Crystal; Space group; Case; Theory; 50% thermal conductivity accumulation frequency [cm-1]; 90% thermal conductivity accumulation frequency [cm-1]
Cd2MgSSe2; Cmc21; evaluated at temperature T = 300 K; r²SCAN+rVV10; 27; 66